DFT results

| Formula | Symmetry | System | Theory | low-frequency dielectric constant | experimental value |
|---|---|---|---|---|---|
| BeCd3Se2Te2 | Fmm2 | - | r2SCAN meta-GGA | 10.5 | - |
| moganite (silicon dioxide) | C2/c | +1% biaxial strain in the (010) plane | r2SCAN meta-GGA | 4.3 | unstrained SiO2 (amorphous): static permittivity 3.9 (298 K) |